Simulation summary

SrSnS2 in P21/c, (010) surface, ending in SrSnS over S; r2SCAN+rVV10; surface energy σ: 0.43 J m⁻²
Rb3Y3PuSe8 in No. 166; r2SCAN+rVV10; cohesive energy: 4.66 eV per atom; theoretical density: 4.83 g/cm^3; formation energy E_f calculated with spin–orbit coupling (SOC): -1.943 eV per atom
Se53Sb20Te17As10 glass; r2SCAN+rVV10 (remark: a learned potential made the glass; its conductivities tend to be high); Cahill-Pohl minimum thermal conductivity at room temperature: 0.26 W/(m K); Cahill–Pohl κ_min(T → ∞): 0.26 W/(m K); longitudinal sound velocity v_l: 2.25 km/s; shear wave velocity: 1.18 km/s
HgTe in P3221; r2SCAN+rVV10; root-mean-square displacement of Hg along one axis at 0 K: 0.048 Å; root-mean-square displacement of Te along one axis at 0 K: 0.041 Å
Rb2KAcCl6 in No. 14; r2SCAN+rVV10; electric field gradient (EFG) V_zz at rubidium nuclei: 2.18 ×10²¹ V/m²; electric field gradient asymmetry η at the rubidium nucleus: 1; absolute value of the nuclear quadrupole coupling constant of rubidium: 7.03 MHz; Rb NQR frequency ν_NQR (highest line): 4.06 MHz; electric field gradient (EFG) V_zz at potassium nuclei: 0.65 ×10²¹ V/m²; electric field gradient asymmetry η at the potassium nucleus: 0.77
Mo3W3Si2 in No. 155, biaxial ε_∥ = +2%, (0001) plane; LAK; density of states within about 0.2 eV of the Fermi energy: 0.439 states/eV per atom
Rh2IrPt in No. 166; r²SCAN; interband imaginary permittivity ε″ at 0.5 eV: 222; interband imaginary permittivity ε″ at 0.75 eV: 129; interband imaginary permittivity ε″ at 1 eV: 71; interband imaginary permittivity ε″ at 1.25 eV: 47; interband imaginary permittivity ε″ at 1.5 eV: 39; interband imaginary permittivity ε″ at 2 eV: 30
Ba2Pt4AgIn3 in No. 115; r²SCAN; ρλ along the worst axis: 33.8 ×10⁻¹⁶ Ω m²